Simulation summary

When V$_2$Bi$_4$O$_{11}$ (P$\bar{1}$) is calculated with DFT (r2SCAN), the specific heat c$_v$ at 298 K is 0.305 J g⁻¹ K⁻¹.
When BiScF6 (R-3) is calculated with DFT (r2SCAN), the specific heat c$_v$ at 298 K is 0.477 J g⁻¹ K⁻¹.
We ran DFT (r2SCAN) on SnSi$_2$O$_6$ (C2/c) and found that its specific heat c$_v$ at 298 K is 0.527 J g⁻¹ K⁻¹.
We ran DFT (r2SCAN) on AlAg$_2$BO$_4$ (I$\bar{4}$) and found that its specific heat c$_v$ at 298 K is 0.436 J g⁻¹ K⁻¹.
We ran r²SCAN+U on Sr3Ni2O6 (R-3c) and found that its specific heat c$_v$ at 298 K is 0.468 J g⁻¹ K⁻¹.
When 1T-germanium diiodide is calculated with r²SCAN+rVV10, the specific heat c$_v$ at 298 K is 0.226 J g⁻¹ K⁻¹.
We ran DFT (r2SCAN) on ZnCu$_2$SiTe$_3$S (Cm) and found that its specific heat c$_v$ at 298 K is 0.293 J g⁻¹ K⁻¹.
We ran DFT (r2SCAN) on Al$_4$BaS$_7$ (Pmn2$_1$) and found that its specific heat c$_v$ at 298 K is 0.543 J g⁻¹ K⁻¹.
When CoLi$_2$GeS$_4$ (Pc) is calculated with DFT (r2SCAN), the specific heat c$_v$ at 298 K is 0.633 J g⁻¹ K⁻¹.
We ran DFT (r2SCAN) on Zn$_2$MoO$_7$Se (P2$_1$) and found that its specific heat c$_v$ at 298 K is 0.499 J g⁻¹ K⁻¹.
When NaBrO2·3H2O (P-1) is calculated with r²SCAN+rVV10, the specific heat c$_v$ at 298 K is 0.968 J g⁻¹ K⁻¹.